Computed values

DFT (LDA) predicts that tetragonal LaAu<sub>2</sub>Ge<sub>2</sub> (space group I4/mmm, tetragonal) has a longitudinal elastic wave velocity of 3.84 km/s, a transverse sound velocity v<sub>t</sub> of 1.90 km/s and a θ<sub>D</sub> of 233 K.

r²SCAN+rVV10 predicts that tetragonal Sr<sub>2</sub>PbCl<sub>6</sub> (space group P4<sub>2</sub>/mnm, tetragonal) has an in-plane (ab) hole effective mass of 1.5 mₑ.

DFT-r2SCAN predicts that the Ge–Y complex (Ge<sub>Al</sub>–Y<sub>Al</sub>) in AlN has a binding energy of the complex (Ge<sub>Al</sub><sup>+1</sup> + Y<sub>Al</sub><sup>0</sup> ⇌ (Ge<sub>Al</sub>–Y<sub>Al</sub>)<sup>+1</sup>, positive = bound) of 0.03 eV.

r²SCAN+rVV10 shifted to the HSE06 gap predicts that hexagonal BaAgAs (space group P-6m2, hexagonal) has a refractive index in the long-wavelength limit of 3.41, an electronic part of the relative permittivity (ε<sub>el</sub>) of 11.6, a n at 589 nm of 4.19, a static electronic birefringence of 0.727, a refractive-index anisotropy at 589 nm of 0.817 and a direct absorption edge (α = 1 μm⁻¹) of 0.71 eV.

strained cells' levels (r²SCAN, without spin-orbit coupling) gives hexagonal Na<sub>6</sub>WP<sub>4</sub> (space group P6<sub>3</sub>mc, hexagonal) a hole deformation potential of 1.8 eV.

DFT-r2SCAN predicts that As on Si's site next to interstitial O in 4H-SiC (space group P63mc) has a (+1/−1) charge transition level above the VBM of 1.69 eV.

r²SCAN+rVV10 predicts that monoclinic Nb<sub>4</sub>P<sub>2</sub>S<sub>21</sub> (space group C2, monoclinic) has an average Bader volume of Nb of 12.2 Å3, an average Bader volume of P of 9.8 Å3 and an average Bader volume of S of 25.9 Å3.

DFT-r2SCAN gives MnCo5Ga2 (space group I4/mmm) a bare conduction-electron plasma energy E<sub>p</sub> of 5.13 eV, a minimum principal-axis bare plasma energy ħω_p,min of 5.06 eV, a lowest plasmon energy of 16.46 eV, a Q<sub>LSP</sub> (−ε′/ε″) at 633 nm of 0.14, a total solar absorptance of an opaque surface of 40 % and a daylight transmittance of a 10 nm film of 26 %.